crystal, symmetry, case, method, remark, result
CuAu-I-type MnPt, -, "niobium substituting for manganese (Nb(Mn)), 1 in 16", PBEsol, -, substitution energy E_sub -0.5 eV
In3GaTeSe2S, Cm, -, HSE06+D3(BJ), -, electron effective mass 0.16 m₀
NiPdNbTe3, P21/m, -, r2SCAN+rVV10, -, resistivity–mean free path product along the worst axis 140 ×10⁻¹⁶ Ω m²
SnCa₅S₆, "C2/m, #12", holes, r2SCAN + SOC, -, thermopower at 600 K for a doping level of 1e+18 cm⁻³ 749 uV/K; thermopower at 600 K for a doping level of 1e+19 cm⁻³ 551 uV/K; thermopower at 600 K for a doping level of 1e+20 cm⁻³ 352 uV/K; thermopower at 600 K for a doping level of 1e+21 cm⁻³ 152 uV/K
PdRhCa₂N, "P4/mmm, #123", -, r²SCAN, "metallic, and in good metals electrons carry most of the heat", bulk modulus divided by modulus of rigidity 2.48; longitudinal elastic wave velocity (v_l) 4.96 km/s; transverse elastic wave velocity v_t 2.54 km/s; Debye-averaged speed of sound 2.84 km/s; Θ_D 320 K; minimal lattice thermal conductivity (k_min) 0.80 W m⁻¹ K⁻¹
AlMn₆Ge, "P4/mmm, #123", -, r²SCAN, -, real dielectric function ε_1(633 nm) 1.6; dielectric loss factor ε″ at 633 nm wavelength 22
CuMg2InS4, I-42m, "(101) surface, ending in half a plane of Cu over S, from the bulk band edges", HSE06, -, surface ionization potential 6.3 eV
Ba2YFeO6, Fm-3m, at 600 K, r2SCAN+U, -, 50% quantile of the κ_L-weighted phonon frequency distribution 71 cm-1; 90% quantile of the κ_L-weighted phonon frequency distribution 226 cm-1
CoNb2O6, Pbcn, "(100) surface, ending in half a plane of Co over O, from the bulk band edges", r2SCAN+U, -, surface electron affinity χ 2.6 eV
Pd3Al, I4/mcm, -, r²SCAN, -, shortest Pd–Al bond length 2.51 angstrom
Li2Mg2O3, R-3m, -, HSE06, -, theoretical minimum direct band gap 6.64 eV
Rh₂CaB₂, "I4/mmm, #139", -, r²SCAN, -, ⟨q_Bader⟩(Ca) 1.45 e; ⟨q_Bader⟩(Rh) -0.53 e; ⟨q_Bader⟩(B) -0.20 e